Computed values

PtCoNi4 (Pmmm), on the lattice of MnCoNi4
functional: PBEsol+DMFT
electronic heat capacity coefficient γ: 98.10 mJ/(mol K²)

VO (R-3m), (11-20) surface, 5.3 Å film
functional: PBEsol+DMFT
electronic heat capacity coefficient γ: 9.586 mJ/(mol K²)

Co2Pt2NiAl (C2/m)
functional: PBEsol+DMFT
electronic heat capacity coefficient γ: 120.12 mJ/(mol K²)

Ba2CuO3 (Immm), -0.5% uniaxial strain along [001]
functional: PBEsol+DMFT
electronic heat capacity coefficient γ: 1.980 mJ/(mol K²)

ScTiIr (Pnma)
functional: PBEsol+DMFT
electronic heat capacity coefficient γ: 8.166 mJ/(mol K²)

TiPt2Al5 (I4/mmm), -2.4% uniaxial strain along [100]
functional: PBEsol+DMFT
electronic heat capacity coefficient γ: 6.840 mJ/(mol K²)

ordered NiTe0.5Se1.5 (R-3m), nanosheet, 2 layers
functional: PBEsol+DMFT
electronic heat capacity coefficient γ: 4.020 mJ/(mol K²)

AgNb2B6 (P6/mmm), on the lattice of MgNb2B6
functional: PBEsol+DMFT
electronic heat capacity coefficient γ: 7.704 mJ/(mol K²)

Y5TaNbO12 (C2)
functional: PBEsol+DMFT
electronic heat capacity coefficient γ: 4.18 mJ/(mol K²)

La2AgNi3As4 (P-4m2)
functional: PBEsol+DMFT
electronic heat capacity coefficient γ: 9.85 mJ/(mol K²)

La2RhPdB2N2 (P-4m2)
functional: PBEsol+DMFT
electronic heat capacity coefficient γ: 5.536 mJ/(mol K²)

TaMoSi2C4 (P3m1), at 6 GPa
functional: PBEsol+DMFT
electronic heat capacity coefficient γ: 7.368 mJ/(mol K²)

PdAgO2 (Pmmm), -1% biaxial strain in the (001) plane
functional: PBEsol+DMFT
electronic heat capacity coefficient γ: 5.020 mJ/(mol K²)

TaMoN (P4/nmm)
functional: PBEsol+DMFT
electronic heat capacity coefficient γ: 1.785 mJ/(mol K²)

TiNbO4(100) surface (Pmma), 5.8 Å film
functional: PBEsol+DMFT
electronic heat capacity coefficient γ: 9.480 mJ/(mol K²)

Pd3In2Ge (P6/mmm)
functional: PBEsol+DMFT
electronic heat capacity coefficient γ: 8.022 mJ/(mol K²)

PdPt3Ge2 (Pmc21)
functional: PBEsol+DMFT
electronic heat capacity coefficient γ: 2.838 mJ/(mol K²)

CoPTe (P21/c)
functional: PBEsol+DMFT
electronic heat capacity coefficient γ: 0.501 mJ/(mol K²)

LaNiO3(010) surface (C2/c), 10.9 Å film
functional: PBEsol+DMFT
electronic heat capacity coefficient γ: 13.005 mJ/(mol K²)

RuCo3Cu (R3m)
functional: PBEsol+DMFT
electronic heat capacity coefficient γ: 39.565 mJ/(mol K²)

MnP-type RhSi
functional: PBEsol+DMFT
electronic heat capacity coefficient γ: 1.614 mJ/(mol K²)

La2IrNi (R3m)
functional: PBEsol+DMFT
electronic heat capacity coefficient γ: 10.096 mJ/(mol K²)

Ti4SiC2S (P-6m2)
functional: PBEsol+DMFT
electronic heat capacity coefficient γ: 7.832 mJ/(mol K²)

CoPt3Al4 (Im-3m)
functional: PBEsol+DMFT
electronic heat capacity coefficient γ: 21.792 mJ/(mol K²)